Computed values

Calculations on Ag2TiF7 (space group P21, No. 4) with r²SCAN+U yield a total magnetic moment per formula unit of 0.00 μB.
Calculations on Sc7HfW11SbO48 (space group P1, No. 1) with r2SCAN meta-GGA yield a total magnetic moment of 0.00 μB per formula unit.